Computed values

EAM (force field) gives FeCoPt6Cu8 (#2) a cell volume of 198.0 Å³ and a number of formula units Z of 1.